Simulation summary

formula & space group & theory & result \\
\hline
Fe5Co3 & Im-3m & PBEsol & volume of the conventional unit cell (16 atoms) 176.0 Å³ \\
2H-TaS$_2$ & - & LDA+SOC & cell volume 111.0 Å³; number of formula units Z 2; volume per atom 18.50 Å³ \\